Calculated properties

* LiAl31 in #221, lithium dissolved at low concentration: DFT (r2SCAN) enthalpy of solution of the dopant -0.23 eV, E_sol(dopant) at the solubility limit 0.16 eV, dopant relaxation volume 0.2 Å^3, solute-vacancy binding energy -0.08 eV